r²SCAN+rVV10 run on In (101) contact to MoS₂ monolayer finished: unrelaxed W_sep = 0.454 J/m², interface distance d = 3.13 angstrom, work function Φ of the contact = 3.92 eV, E_vac(with sheet) − E_vac(without sheet) = 0.575 eV
r²SCAN+rVV10 run on monolayer SnSe2 on Co(10-10) (remark: the sheet didn't stay whole) finished: unrelaxed W_sep = 4.42 J/m², interface distance d = 1.52 angstrom, work function Φ of the contact = 4.78 eV, E_vac(with sheet) − E_vac(without sheet) = 0.701 eV